| crystal | symmetry | functional | result |
|---|---|---|---|
| FeK2P2O6 | #12 | r2SCAN+U | volume of the unit cell 294.4 Å³; number of atoms in the cell 22 |
| MgZn3O4 | P3m1 | PET-OMAD-S+D3(BJ) (machine-learned potential) | volume of the unit cell (8 atoms) 92.90 Å³ |
| ordered Ge0.5Si0.5O2 | #17 | r2SCAN | volume of the unit cell 184.2 Å³; number of atoms in the cell 12 |
| palladium (Pd) | - | PET-OMAD-S (machine-learned potential) | volume of the unit cell (4 atoms) 58.14 Å³; volume per atom 14.54 Å³ |
| zinc platinum arsenide (ZnPtAs) | #216 | HSE03+SOC | volume of the unit cell 211.8 Å³; number of atoms in the cell 12 |
| KSbOSe | #9 | r2SCAN+rVV10 | volume of the unit cell (16 atoms) 413.8 Å³ |
| rubidium beryllium manganese fluoride (RbBe3MnF9) | #188 | PBE+U | volume of the unit cell (Z = 2) 408.5 Å³; volume per atom 14.59 Å³ |
| L10 NiFe | #123 | EAM (force field) | volume of the unit cell 20.64 Å³; number of atoms in the cell 2 |
| chalcopyrite magnesium germanium diarsenide | - | r2SCAN | volume of the unit cell (Z = 4) 394.6 Å³; volume per atom 24.66 Å³ |
| Ni4Ag5Sn3 | P3m1 | PBEsol | volume of the unit cell 187.1 Å³; number of formula units Z 1 |
| Fe3Ir4 | I4/mmm | r2SCAN | volume of the unit cell 187.3 Å³; number of atoms in the cell 14 |
| ordered W0.5Mo0.5S3 | #156 | PET-OMAD-S (machine-learned potential) | volume of the unit cell (24 atoms) 620.6 Å³; volume per atom 25.86 Å³ |
| Hf2CN | #12 | r2SCAN | volume of the unit cell 191.5 Å³; number of formula units Z 4; volume per atom 11.97 Å³ |
| MgZnNiPtS4 | P1 | r2SCAN+rVV10 | volume of the unit cell 276.0 Å³; number of atoms in the cell 16 |
| TiW2CrN2 | P4mm | r2SCAN | volume of the unit cell (6 atoms) 66.85 Å³; volume per atom 11.14 Å³ |
| PbZnSSe | P4/mmm | PBEsol | volume of the unit cell 90.71 Å³; number of formula units Z 1; volume per atom 22.68 Å³ |
| hafnium molybdenum sulfide (HfMoS4) | #15 | rVV10 | volume of the unit cell 491.0 Å³; number of formula units Z 4; volume per atom 20.46 Å³ |
| rubidium cadmium arsenide (RbCd4As3) | #123 | r2SCAN | volume of the unit cell 217.8 Å³; number of formula units Z 1; volume per atom 27.22 Å³ |
| tantalum vanadium oxide (TaVO5) | #6 | PET-OMAD-S (machine-learned potential) | volume of the unit cell (Z = 1) 86.57 Å³ |
| Zn5BeSSe5 | #6 | MACE-MPA-0+D3(BJ) (machine-learned potential) | volume of the unit cell 254.8 Å³; number of formula units Z 1; volume per atom 21.23 Å³ |
| Ti8Cr intermetallic | #139 | HSE06 | volume of the unit cell 299.8 Å³; number of formula units Z 2 |
| GeSi2 | #156 | MACE-MPA-0 (machine-learned potential) | volume of the unit cell 257.0 Å³; number of atoms in the cell 12 |
| copper magnesium aluminum telluride (CuMg2AlTe4) | #121 | r2SCAN | volume of the unit cell 488.0 Å³; number of atoms in the cell 16 |
| V2HfS4Se2 | #164 | vdW-DF2 | volume of the unit cell 203.9 Å³; number of atoms in the cell 9 |